DFT results

Within r2SCAN+rVV10, RbAgBi2Se4 (R3m, no. 160) is found to have a volume of the conventional unit cell (hexagonal axes) of 707.8 Å³ and a number of formula units Z of 3.

Within r²SCAN, RuIrO4 (Cmmm) is found to have a unit cell volume of 127.1 Å³, a number of formula units Z of 2 and a volume per atom of 10.59 Å³.

RbKRuBr6 (C2, no. 5) was studied in r2SCAN+rVV10, where its cell volume V (Z = 2) equals 661.0 Å³ and its volume per atom equals 36.72 Å³.

Within PET-OMAD-S (machine-learned potential), Li2MgPbSe3S (P1) is found to have a unit cell volume (Z = 1) of 200.5 Å³.

Y5Sn3N8 (R-3m) was studied in PET-MAD-S 1.6 (machine-learned potential), where its conventional cell volume (hexagonal axes, 48 atoms) equals 688.1 Å³ and its volume per atom equals 14.33 Å³.

Within rev-vdW-DF2, K2AuBi (Cmcm) is found to have a volume of the unit cell (16 atoms) of 556.8 Å³.

C10H6OS2 (P212121, no. 19) was studied in r2SCAN+rVV10, where its cell volume (Z = 4) equals 878.6 Å³.

Mg8Ag2In (Imm2, no. 44) was studied in MACE-MPA-0 (machine-learned potential), where its volume of the unit cell equals 475.3 Å³, its number of atoms in the cell equals 22 and its volume per atom equals 21.61 Å³.